Simulation summary

- francium zinc chromium fluoride (FrZnCrF$_6$) (Imma, No. 74): r2SCAN+U Curie Weiss temperature -2.3 K
- Hf-V-Ga compound HfV$_6$Ga$_6$ (Immm, No. 71): r²SCAN Curie Weiss temperature -223 K
- WCs$_3$Cl$_2$F$_6$ (C2/m, No. 12): r2SCAN+U Curie Weiss temperature -0.14 K
- potassium manganese titanium sulfide (K$_2$MnTiS$_4$) (Fddd, No. 70): r2SCAN+rVV10 Curie Weiss temperature 11 K
- calcium nickel oxide (CaNi$_2$O$_4$) (P2/c, No. 13): r2SCAN+U Curie Weiss temperature 7.8 K
- Tutton's salt Cs$_2$Mn(SO$_4$)$_2$·6H$_2$O: r2SCAN+U Curie Weiss temperature 0.15 K
- CrVO4-type VPO4 (Cmcm): r2SCAN+U Curie Weiss temperature -97 K
- V6PdGa (Pm-3): r²SCAN (remark: With all its spins parallel, the crystal lies 14 meV per spin above this order in r2SCAN, which is far less than in the model. So its spins don't follow the model, and none of these values can be relied on) Curie Weiss temperature 11 K
- W-Fe-Pt compound WFe$_2$Pt (P4/mmm, No. 123): r²SCAN Curie Weiss temperature -1200 K
- CsKMn2Br6 (C2/c): r2SCAN+U+rVV10 Curie Weiss temperature -49 K
- Cu2MoBr6 (C2/m): r²SCAN Curie Weiss temperature -20 K
- NbP$_2$S$_6$ (P1, No. 1): r2SCAN+rVV10 Curie Weiss temperature 11 K
- RbMnAsCl6 (P312): r2SCAN+U+rVV10 Curie Weiss temperature -2.0 K
- Cs3V2Cl9 (P63/mmc): r2SCAN+U+rVV10 Curie Weiss temperature -0.83 K
- chromium chloride (CrCl$_2$) (Pnnm, No. 58): r2SCAN+U Curie Weiss temperature -5.1 K [expt.: Curie-Weiss temperature = -149 K (magnetic susceptibility)]
- nickel platinum fluoride (Ni$_2$PtF$_8$) (C2/m, No. 12): r2SCAN+U Curie Weiss temperature -53 K
- Fe-Rh-Al compound FeRh$_3$Al$_4$ (P4/mmm, No. 123): r²SCAN Curie Weiss temperature -327 K
- Gd$_4$Si$_2$O$_7$S$_3$ (I4$_1$/amd, No. 141): r²SCAN Curie Weiss temperature -14 K
- barium iron fluoride (BaFeF$_5$) (P2$_1$/c, No. 14): r2SCAN+U Curie Weiss temperature -120 K [expt.: BaFeF5 (phase not stated): Curie-Weiss temperature = -78 K (magnetic susceptibility)]
- Co$_2$PoO$_3$Cl$_2$ (P2$_1$/m, No. 11): r2SCAN+U+rVV10 Curie Weiss temperature -47 K
- strontium manganese tantalum oxide (Sr$_2$MnTaO$_6$) (I4/mmm, No. 139): r2SCAN+U Curie Weiss temperature -57 K
- thallium strontium ruthenium oxide (TlSr$_2$RuO$_6$) (C2/m, No. 12): r²SCAN Curie Weiss temperature -54 K
- barium cobalt tin oxide (BaCo$_2$Sn$_2$O$_7$) (C2/m, No. 12): r²SCAN Curie Weiss temperature -117 K
- KMoH2Cl8 (P-1): r2SCAN+U+rVV10 Curie Weiss temperature 0.72 K